We ran GAM on In3Al2N2P3 (R3m) (-3% biaxial strain in the (0001) plane, other dimensions held) and found that its calculated E<sub>g</sub> is 0.0 eV.
We ran r2SCAN on GaHI (Immm) and found that its cell volume per atom is 32 Å³/atom.
When the point defect Mn<sub>Ca</sub> in Ca<sub>8</sub>AsP<sub>3</sub>I<sub>4</sub> (R-3m) (site 18h at 0.16 0.84 0.6) is calculated with r2SCAN+rVV10 with HSE06 band edges, the transition level ε(+1/0) measured from the VBM is 0.34 eV and the donor ionization energy (+1/0) is 1.93 eV.
When Zr5TaRu4 (P4/mmm) is calculated with r2SCAN, the ħω_p (intraband, unscreened) is 4.39 eV, the lowest bare plasma energy over all polarisations is 3.33 eV, the lowest bulk plasmon energy is 12.64 eV, the solar absorptance α<sub>s</sub> (opaque) is 42 %, the visible light transmittance of a 10 nm film is 21 % and the energy width ΔE of the hyperbolic window is 0.00 eV.
When Sn<sub>2</sub>CoLa<sub>5</sub> (Pbam) is calculated with r2SCAN, the Bader volume averaged over La sites is 27.6 Å³, the Bader volume averaged over Co sites is 29.4 Å³ and the Bader volume averaged over Sn sites is 43.3 Å³.
When Ir<sub>2</sub>RuW<sub>3</sub> (P4/mmm) is calculated with r2SCAN, the orbital-resolved DOS at E<sub>F</sub> for W 5d (eV⁻¹ per W atom) is 0.58, the orbital-resolved DOS at E<sub>F</sub> for Ru 4d (eV⁻¹ per Ru atom) is 0.75 and the orbital-resolved DOS at E<sub>F</sub> for Ir 5d (eV⁻¹ per Ir atom) is 0.33.
When the point defect Li<sub>Mg</sub> in InMg<sub>2</sub>LiSe<sub>4</sub> (Pmn2<sub>1</sub>) is calculated with r2SCAN+rVV10 with HSE06 band edges, the N<sub>unpaired</sub> (q = +1) is 0.00, the N<sub>unpaired</sub> (q = 0) is 1 and the N<sub>unpaired</sub> (q = -1) is 0.00.
We ran r2SCAN on Y3Co7Cu2 (R-3m) and found that its magnetic moment is 0.7 μB per atom.
When IrRb<sub>2</sub>O<sub>2</sub>F<sub>4</sub> (C2/m) is calculated with r2SCAN, the m*<sub>DOS</sub> (electrons) is 19 m_e, the effective density of states in the conduction band at 300 K is 2e+21 cm⁻³, the CB1–CB2 separation within the CBM spin channel is 0.27 eV, the hole density-of-states effective mass is 20 m_e, the effective density of states at the valence band edge at 300 K is 2.2e+21 cm⁻³ and the energy separation to the next valence band of the same spin is 1.05 eV.
When the dipotassium dimolybdate (100) surface (P-1) (outermost layer O, subsurface O and O) is calculated with r2SCAN, the surface energy is 0.3 J/m^2.
We ran PBEsol on Al<sub>2</sub>CuPt (I-4m2) and found that its lowest optical-branch frequency at the BZ center (negative for an imaginary mode) is 130.6 cm-1, its phonon-limited in-plane resistivity ρ<sub>ab</sub> at 300 K is 6.965 μΩ-cm, its phonon resistivity ρ<sub>ph</sub> parallel to c at T = 300 K is 14.38 μΩ-cm, its electron-phonon coupling constant λ is 0.240 and its electronic mean free path ℓ at 300 K is 18.65 nm.
When B<sub>6</sub>As(10-11) on a DyNiSb(110) substrate is calculated with r2SCAN+rVV10, the work of interfacial separation is 2.46 J/m^2, the shortest nearest-neighbour distance across the interface is 2.08 Å and the interfacial dipole energy is 1.30 eV.
We ran r2SCAN on Fe3Ni6Ir (P21/m) and found that its absolute value of the spin moment μ<sub>S</sub> at the Fe site (SOC included) is 3.09 μ_B, its absolute value of the spin moment μ<sub>S</sub> at the Ni site (SOC included) is 0.83 μ_B, its absolute value of the spin moment μ<sub>S</sub> at the Ir site (SOC included) is 0.62 μ_B and its total spin moment (SOC included) is 14.11 μB per formula unit.
When InMnCdCl<sub>5</sub> (C2/c) is calculated with r2SCAN+U+rVV10, the Mn–Cl nearest-neighbor distance is 2.37 Å, the Cd–Cl nearest-neighbor distance is 2.53 Å and the In–Cl nearest-neighbor distance is 3.01 Å.
We ran r2SCAN on Co<sub>4</sub>Fe (I4/mmm) and found that its Bader volume averaged over Fe sites is 10.8 Å³ and its Bader volume averaged over Co sites is 11.3 Å³.
When BiGaInCoLa (Pmmm) (1 + 1 superlattice) is calculated with LDA, the heat of formation is -0.5 eV/atom.